Calculated properties

Compound; Symmetry; Functional; Result
Fe5Ni3; Cmmm, orthorhombic; r²SCAN; cell volume V (16 atoms) 183.0 Å³
RhAlCl6; C2, monoclinic; LDA; "unit cell volume 327.7 Å³; number of formula units Z 2; volume per atom 20.48 Å³"
TiTa2W3; P2/m; PBEsol; "unit cell volume 97.54 Å³; number of atoms in the cell 6"
CaTi2S4; C2/m, monoclinic; PET-OMat-S (machine-learned potential); "unit cell volume 286.3 Å³; number of formula units Z 2"